When Cs2Te5 (Cmcm) is calculated with hybrid DFT (HSE06), the net moment is 0.00 μB/formula unit.
When Cu3Pt2RhTe6 (P-31m, #162) is calculated with r2SCAN+D4, the net moment is 0.00 μB/formula unit.
When NiBO3 (R-3, #148) is calculated with r2SCAN+U, the net moment is 1.0 μB/formula unit.
We ran hybrid DFT (HSE06) on Ti4CuHg3 (I4/mmm) (remark: another spin order may be lower) and found that its net moment is 4.67 μB/formula unit.
When Rb2Cu(CO3)2 (C2/m, #12) is calculated with r2SCAN+U, the net moment is 0.00 μB/formula unit.
When CuMn2InSe4 (I-42m) is calculated with r2SCAN+rVV10, the net moment is 0.00 μB/formula unit.
We ran optB86b-vdW on Na2TiCrS4 (P2/m, #10) (remark: another spin order may be lower) and found that its net moment is 3.97 μB/formula unit.
When CrPd5Au2 (I4/mmm) is calculated with DFT (r2SCAN), the net moment is 4.07 μB/formula unit.
When BaNi4Cu5Ge4 (I4/mcm, #140) is calculated with DFT (PBE), the net moment is 0.00 μB/formula unit.
When Cd3ZnAl8Te16 (P-4, #81) is calculated with r2SCAN+rVV10, the net moment is 0.00 μB/formula unit.
We ran revTPSS on orthorhombic bixbyite Mn2O3 (remark: in its own antiferromagnetic order) and found that its net moment is 0.00 μB/formula unit.
When Nb5Co3 (Cmmm) is calculated with DFT (r2SCAN), the net moment is 4.6 μB/formula unit.
When Mn2C (I4/mcm, #140) is calculated with DFT (r2SCAN) (remark: another spin order may be lower), the net moment is 5.09 μB/formula unit.
We ran DFT (r2SCAN) on K3Be2ZnSb3 (P-6m2, #187) and found that its net moment is 0.00 μB/formula unit.
We ran DFT (r2SCAN) on Na2Mg(CO3)2 (R-3) and found that its net moment is 0.00 μB/formula unit.
When CoBr2 (Pnma) is calculated with r2SCAN+rVV10, the net moment is 0.00 μB/formula unit.
We ran r2SCAN+U on KTlUCl6 (P-31c, #163) and found that its net moment is 2.00 μB/formula unit.
When ThGe2 (Cmcm, #63) is calculated with DFT (r2SCAN), the net moment is 0.00 μB/formula unit.
We ran r2SCAN+rVV10 on AgZnGaS3 (P2_1, #4) and found that its net moment is 0.00 μB/formula unit.
We ran hybrid DFT (HSE06) on Sc3CoNiPt (I4/mmm, #139) (remark: another spin order may be lower) and found that its net moment is 1.19 μB/formula unit.
We ran DFT (r2SCAN) on Yb2Ta3Ge4 (P2_1/c, #14) and found that its net moment is 0.00 μB/formula unit.
When CuHg2GaS4 (Pmn21) is calculated with DFT (r2SCAN), the net moment is 0.00 μB/formula unit.
When Ni2GaGe2 (P3m1, #156) is calculated with DFT (r2SCAN), the net moment is 0.00 μB/formula unit.
When YCuOS (P4/nmm, #129) is calculated with DFT (r2SCAN), the net moment is 0.00 μB/formula unit.
We ran HSE03 on Fe2Ir2Co2GaSi (P-4m2, #115) (remark: another spin order may be lower) and found that its net moment is 10.80 μB/formula unit.
We ran TPSS on LaVNO (P4/mmm, #123) and found that its net moment is 0.00 μB/formula unit.
We ran DFT (r2SCAN) on Ca12ThTi11(BO3)24 (P-1, #2) and found that its net moment is 0.00 μB/formula unit.
We ran r2SCAN+rVV10 on wurtzite CdS and found that its net moment is 0.00 μB/formula unit.
When YAl(BO3)2 (R-3) is calculated with DFT (PBE), the net moment is 0.00 μB/formula unit.
We ran r2SCAN+rVV10 on CsRbSn2I5Br (Pmc2_1, #26) and found that its net moment is 0.00 μB/formula unit.
When MgGaF5 (C2/c, #15) is calculated with DFT (r2SCAN), the net moment is 0.00 μB/formula unit.
When VW2MoS8 (P3m1, #156) is calculated with DFT (LDA), the net moment is 0.05 μB/formula unit.